{"formula": "La2Zn2SbAsO2", "sg": "P4mm, No. 99", "xc": "r²SCAN", "rms displacement of As along c at 298 K [angstrom]": 0.095, "root-mean-square displacement of arsenic perpendicular to the c axis at 298 K [angstrom]": 0.104, "rms displacement of O along c at 298 K [angstrom]": 0.102, "root-mean-square displacement of oxygen perpendicular to the c axis at 298 K [angstrom]": 0.082}
{"formula": "Zr2CuAg", "sg": "P4mm, No. 99", "xc": "r²SCAN", "intensity reflection coefficient at 450 nm [%]": 63, "intensity reflection coefficient at 550 nm [%]": 55, "intensity reflection coefficient at 633 nm [%]": 55, "intensity reflection coefficient at 650 nm [%]": 55}
{"formula": "MgCdPd4Ga2", "sg": "P4/mmm, No. 123", "xc": "MACE-MPA-0 (machine-learned potential)", "bulk modulus B [GPa]": 116}
{"formula": "LiSrSbS3", "sg": "P21/c, No. 14", "case": "electron transport", "xc": "r2SCAN + SOC", "largest ratio of power factor to scattering time at 300 K [×10¹⁰ W/(m K² s)]": 3.7, "largest ratio of power factor to scattering time at 600 K [×10¹⁰ W/(m K² s)]": 10, "largest ratio of power factor to scattering time at 900 K [×10¹⁰ W/(m K² s)]": 17}
{"formula": "CaAl4", "sg": "I4/mmm", "xc": "r²SCAN", "λ": 0.42, "Σλ_ν/λ for the three lowest phonon branches (ν = 1–3) [%]": 49, "Tc [K]": 0.34, "superconducting Tc from anisotropic theory [K]": 0.45, "McMillan superconducting critical temperature [K]": 0.43, "Tc (Allen-Dynes) [K]": 0.44}
{"formula": "TaVB2", "sg": "Amm2", "xc": "r²SCAN", "bare Drude plasma energy [eV]": 3.98, "smallest principal Drude plasma energy ħω_p [eV]": 3.40, "lowest plasmon frequency [eV]": 23.81, "plasmonic quality factor −ε1/ε2 at 633 nm": 0.04, "solar absorptance of an opaque sample [%]": 43, "luminous transmittance T_lum for a 10 nm thin film [%]": 27}
{"formula": "ordered Al0.4In0.6N", "sg": "Imm2, No. 44", "xc": "GGA-PBEsol", "polycrystalline shear wave velocity [km/s]": 3.551, "Debye temperature from elastic constants [K]": 498.8}
{"formula": "BaCaC2O6(010) surface", "sg": "P21/m, No. 11", "case": "thickness t = 10.4 Å", "xc": "MACE-MPA-0 (machine-learned potential)", "specific surface energy [J/m2]": 0.84}
{"formula": "Ge8Te7Se", "sg": "R3m", "xc": "HSE06, with r2SCAN's spin-orbit correction", "computed energy gap of the cell's light-absorbing material [eV]": 0.53}
{"formula": "Ta4CoGe", "sg": "P4/mcc, No. 124", "xc": "r²SCAN", "single-crystal elastic constant C11 [GPa]": 384, "single-crystal elastic constant C12 [GPa]": 147, "single-crystal elastic constant C13 [GPa]": 133, "single-crystal elastic constant C33 [GPa]": 402, "single-crystal elastic constant C44 [GPa]": 133, "single-crystal elastic constant C66 [GPa]": 133}
{"formula": "Pd3Au3Te8", "sg": "R-3m, No. 166", "xc": "r2SCAN+rVV10", "electron occupation of the 5p subshell per tellurium atom": 4.2, "barycentre of the filled part of the Te 5p band referenced to the Fermi energy [eV]": -3.54}
{"formula": "CaGa2S4", "sg": "Fddd, No. 70", "case": "Gd on the Ca site (Gd_Ca), Wyck. 8a, frac. coords. 0.12 0.12 0.12", "xc": "r2SCAN with HSE06 band edges", "no-phonon line energy for hole trapping by the defect in charge state 0 [eV]": 3.32, "Franck–Condon shift for hole capture at charge 0 [eV]": 0.20, "emission peak energy for radiative hole capture in charge state 0 [eV]": 3.12, "emission bandwidth at 300 K for hole capture by a center of charge 0 [eV]": 0.24}
{"formula": "SrZnSbF(102) surface", "sg": "P4/nmm, No. 129", "case": "ZnF-terminated, with Sb beneath", "xc": "r²SCAN", "height of occupied surface states above the valence-band maximum (VBM) [eV]": 0.24, "direction-averaged surface stress (tensile positive) [N/m]": 0.8}
{"formula": "alpha-Ta5Si3", "sg": "I4/mcm, No. 140", "case": "dilute Mo impurity", "xc": "r²SCAN", "remark": "it replaces Ta", "solution energy E_sol at solute saturation [eV]": 0.14, "solute relaxation volume [Å³ per solute atom]": -2.5}
{"formula": "GeICl", "sg": "Pnma, No. 62", "xc": "HSE", "computed Eg^dir [eV]": 3.30, "computed fundamental gap including spin–orbit effects [eV]": 3.13}
{"formula": "InCdBi", "sg": "Pnma, No. 62", "xc": "r²SCAN", "V/N [A^3/atom]": 27.8}
{"formula": "YCuSnSe3", "sg": "P21/m, No. 11", "xc": "r²SCAN", "B/G ratio": 1.94, "vl [km/s]": 3.35, "transverse wave speed cT [km/s]": 1.85, "average sound speed v_avg [km/s]": 2.06, "Debye temperature θD [K]": 211, "minimal lattice thermal conductivity (k_min) [W/mK]": 0.46}
{"formula": "BaLaAlTe4", "sg": "P21/m, No. 11", "xc": "r2SCAN+rVV10", "electric field gradient Vzz at Ba [×10²¹ V/m²]": -4.73, "Ba-site field-gradient asymmetry parameter": 0.12, "magnitude of the Ba quadrupole coupling constant [MHz]": 27.0, "position of the highest-frequency peak in the barium NQR spectrum [MHz]": 13.5, "electric field gradient Vzz at La [×10²¹ V/m²]": 8.57, "La-site field-gradient asymmetry parameter": 0.91}
{"formula": "Fe4GaAlN2", "sg": "P-6m2", "xc": "DFT-LDA", "near-Fermi-level density of states (DOS, window half-width ≈ 0.2 eV) [states/eV per atom]": 0.908, "spin polarisation near the Fermi level [%]": -7.05, "highest spin moment of any atom [Bohr magnetons]": 0.043}
{"formula": "CuAu(101) on LiCl(001) (rock salt structure)", "xc": "r2SCAN+rVV10 with HSE06 band edges", "φBn [eV]": 4.38}
{"formula": "langasite-type Ba3Zn3(TeO6)(PO4)2", "xc": "HSE", "computed bandgap [eV]": 5.05}
{"formula": "Ca2ZnCdSi2", "sg": "C2/m, No. 12", "xc": "GGA-PBEsol", "V/N [A^3/atom]": 21.5}
{"formula": "CrRh7", "sg": "Fm-3m", "xc": "r²SCAN", "bare plasma frequency ωpl [eV]": 8.06, "RMS Fermi velocity [×10⁵ m/s]": 5.74, "ρλ [×10⁻¹⁶ Ω m²]": 4.59, "current spin polarisation P [%]": 22}
{"formula": "Na4B2O5", "sg": "C2/c, No. 15", "xc": "r²SCAN", "valence-band hole effective mass at an angle of 19° to a [m0]": 6.9, "hole effective mass along the b axis [m0]": 22}